DFT results

Q: What does HSE06 give for a pair made of a Ge vacancy defect and a Sb atom occupying a Ge lattice site in argutite (germanium dioxide) (remark: shallow levels aren't counted)?
A: The lowest stable charge state q_min is -3 e.

Task: estimate the HSE06 result for C on O's site next to In on Hf's site in monoclinic HfO2 (P21/c) (remark: shallow levels aren't counted).
Answer: lowest stable charge state q_min -3 e